AlCdSbTe (#160), at 600 K by r2SCAN+rVV10 → lattice component of thermal conductivity (κ_l) 3.4 W m-1 K-1, isotopically pure lattice thermal conductivity 3.4 W m-1 K-1, phonon thermal conductivity for a grain size of 100 nm 2.2 W m-1 K-1, lattice thermal diffusivity 2.6 mm²/s, constant-volume heat capacity 1.29 MJ/(m³ K), heat-capacity-weighted anharmonic phonon linewidth as a percentage of frequency 2.7
alpha-Zr₅Si₄ by r²SCAN → ρ (I ∥ a) at room temperature 67 μΩ cm, resistivity parallel to c at room temperature 150 μΩ cm
Ga₃Pu (#166), Al substituting for Ga (Al_Ga) (site 2 of 2), 1 in 24 by GGA-PBEsol → density of states N(E) averaged over approximately E_F ± 0.4 eV 1.241 states/eV per atom, total spin moment m_s of the cell 0.012 μ_B, largest on-site spin moment 4.870 μ_B
hafnium indium carbide MAX phase by r²SCAN → E_f -0.83 eV atom⁻¹
(101)-oriented Ag₃Li surface (#139) by r²SCAN → work function Φ 3.29 eV
BiNi₂Ho₅ (#140) by r²SCAN (remark: metallic, and in good metals electrons carry most of the heat) → B/G 2.87, longitudinal sound velocity 3.11 km/s, transverse wave speed c_T 1.51 km/s, Debye sound velocity v_D 1.70 km/s, Debye temperature θ_D 175 K, minimum lattice contribution to the thermal conductivity 0.41 W m-1 K-1
NiCaGeN (#129), double counting: fixed, bands: r2scan, kelvin: 600 by r2SCAN+DMFT at 600 K with a fixed double counting → share of the density of states projected onto magnetic ions at the poorer gap edge in dynamical mean-field theory (0 if there is no gap or a wide band sets it) 0.00 %
La₅CaTe₆ (#12) by r2SCAN+rVV10 → product of resistivity and electron mean free path along the least favourable axis 24.8 ×10⁻¹⁶ Ω m²
InZn₂Y₂ (#127) by PET-OMAD-S (machine-learned potential) → bulk elastic modulus 66 GPa
CrCePb₂O₆ (#14) by r2SCAN+U shifted to the HSE06 gap → theoretical energy difference ΔE (absorption onset minus band gap) 0.42 eV, photon energy at which the direct absorption coefficient reaches 10 μm⁻¹ 2.04 eV, absorption coefficient at 589 nm from direct transitions 12 per μm, ideal solar cell efficiency η (thickness L = 0.5 μm, direct absorption) 24.0 %
titanium(IV) carbide (#187) by DFT-LDA → lowest zone-center optical phonon frequency (negative if imaginary) 253.6 cm-1
Zn₃Ag₂Cu (#12) by r²SCAN → Fermi-level density of states 0.26 per eV per atom
CaCuIn (Pnma) by r²SCAN → C_abs/V of a small sphere in water (400–700 nm) 19 μm²/μm³, C_abs/V of a small sphere in water (700–1350 nm) 4.8 μm²/μm³
indium metal (#63) by r²SCAN → real dielectric function ε_1(633 nm) -41, imaginary dielectric function ε_2(633 nm) 17
CuLa₃ (#44) by r²SCAN → calculated density 6.588 g/cm³, mean NN distance 3.051 Å, cell parameter a 3.681 Å, b 11.37 Å, length of lattice vector c 5.783 Å, shortest interatomic distance involving Cu 3.042 Å
BeTe(110) deposited on InGaP₂(100) [zincblende (110)], coincidence cell 2 by r2SCAN+rVV10 with dielectric-dependent hybrid r2SCAN band edges (remark: not checked against measurements) → ΔE_v (BeTe relative to InGaP₂) 0.01 eV, ΔE_c (BeTe relative to InGaP₂) 0.84 eV